* PtSb (space group P21/m): r2SCAN ε1 at 633 nm -6.0, ε2 at 633 nm 22
* BaCuAg (space group P-6m2): r2SCAN ε1 at 633 nm -6.9, ε2 at 633 nm 13
* Cu6ZnIn (space group Pmm2): r2SCAN ε1 at 633 nm -18, ε2 at 633 nm 5.3
* Y2Ru4IrB4 (space group Fmmm): r2SCAN ε1 at 633 nm 1.0, ε2 at 633 nm 13
* HfRuGa (space group P-62m): r2SCAN ε1 at 633 nm 5.2, ε2 at 633 nm 13
* Ta2MoB6 (space group P6/mmm): r2SCAN ε1 at 633 nm -14, ε2 at 633 nm 20
* Mg4Pd2PtAg (space group R-3m): r2SCAN ε1 at 633 nm -11, ε2 at 633 nm 6.6
* Mg3Ir3Cu2B (space group P-62m): r2SCAN ε1 at 633 nm 1.2, ε2 at 633 nm 16
* CaAu3Ga4 (space group P4/mmm): r2SCAN ε1 at 633 nm -10, ε2 at 633 nm 14
* Nb2ZnIn (space group I4/mmm): r2SCAN ε1 at 633 nm 2.4, ε2 at 633 nm 19
* ZrIrGa (space group P-62m): r2SCAN ε1 at 633 nm 17, ε2 at 633 nm 16
* PtAg3 (space group C2/m): r2SCAN ε1 at 633 nm -7.6, ε2 at 633 nm 14
* NiAuZn (space group Cm): r2SCAN ε1 at 633 nm -5.4, ε2 at 633 nm 18
* CaAu2Zn2In (space group P-3m1): r2SCAN ε1 at 633 nm -12, ε2 at 633 nm 18
* Ti2WPd (space group P4/mmm): r2SCAN ε1 at 633 nm -3.0, ε2 at 633 nm 42
* Mg5PtAu2 (space group Pbam): r2SCAN ε1 at 633 nm -21, ε2 at 633 nm 13
* HfZr6Rh2 (space group C2/m): r2SCAN ε1 at 633 nm -4.2, ε2 at 633 nm 24
* UCo2 (space group Fd-3m): r2SCAN ε1 at 633 nm -4.0, ε2 at 633 nm 36
* LiTa2H6 (space group C2/m): r2SCAN ε1 at 633 nm 8.2, ε2 at 633 nm 13
* NiPt (space group R-3m): r2SCAN ε1 at 633 nm -18, ε2 at 633 nm 25
* Hf3Zr2Sn (space group Cmmm): r2SCAN ε1 at 633 nm -0.88, ε2 at 633 nm 17
* MoMn2 (space group Fd-3m): r2SCAN ε1 at 633 nm 5.8, ε2 at 633 nm 32
* CaNiGe3 (space group Cmmm): r2SCAN ε1 at 633 nm 3.0, ε2 at 633 nm 14
* Ti6PdAs2 (space group P-62m): r2SCAN ε1 at 633 nm -2.6, ε2 at 633 nm 23